Computed values

[DFT-PBEsol] GeS2 [Fdd2]: conventional cell volume (Z = 24) = 1979 Å³
[HISS+SOC] Ca3CdF8 [Pm-3m]: conventional cell volume (12 atoms) = 160.4 Å³
[rev-vdW-DF2] alpha-BiI [#12]: conventional cell volume (32 atoms) = 1286 Å³, volume per atom = 40.20 Å³
[SevenNet-0 (machine-learned potential)] pseudobrookite MgTi2O5: conventional cell volume = 374.3 Å³, number of atoms in the cell = 32, volume per atom = 11.70 Å³